Calculated properties

Hf3CN2 in Immm by HSE06 -> ΔE_f -1.60 eV atom⁻¹
VNbC in #160 by r2SCAN -> ΔE_f -0.47 eV atom⁻¹
Pb₄Bi₂Te in #166 by HSE06 with spin-orbit coupling -> HSE06 band gap including spin–orbit coupling 0.00 eV
MnO2 in R-3m by r2SCAN+U+rVV10 -> calculated smallest direct band-gap energy E_g,dir 2.34 eV [measured: MnO2 (β, P42/mnm): band gap = 0.26 eV]